Formula; Symmetry; Theory; Remark; Result
MgZrTe2; No. 194; hybrid DFT (HSE06); -; "unit cell volume 199.3 Å³; number of formula units Z 2"
Na2LiNb3O6; No. 8; DFT (r2SCAN); -; "unit cell volume 255.1 Å³; number of atoms in the cell 24; volume per atom 10.63 Å³"
AlGa2P2Sb; Cm; DFT (PBEsol); doubtful: it relaxed to a cell whose proportions differ from the given one's by over 8%; unit cell volume (12 atoms) 272.7 Å³
V3O7; No. 1; r²SCAN+U+rVV10; -; "unit cell volume 840.6 Å³; number of atoms in the cell 60; volume per atom 14.01 Å³"
Ga4N3As; No. 156; GFN1-xTB (tight binding); -; "unit cell volume 125.2 Å³; number of atoms in the cell 8"
LiTi3N4; No. 65; DFT (r2SCAN); -; unit cell volume (Z = 2) 148.3 Å³
TaVS5; No. 6; DFT (PBEsol); -; "unit cell volume 140.0 Å³; number of formula units Z 1"
rock salt TiC; No. 225; GFN1-xTB (tight binding); -; "unit cell volume 78.39 Å³; number of atoms in the cell 8"
Au5Pd; R32; DFT (PBEsol); -; "unit cell volume (hexagonal axes) 298.4 Å³; number of formula units Z 3; volume per atom 16.58 Å³"
CaSnS2; No. 123; MS2; -; "unit cell volume (Z = 1) 94.87 Å³; volume per atom 23.72 Å³"
Al4CO4; Cmc21; hybrid DFT (HSE06); -; unit cell volume (Z = 4) 446.0 Å³
Ba2VWO6; Fm-3m; r²SCAN+rVV10; -; unit cell volume (Z = 4) 520.8 Å³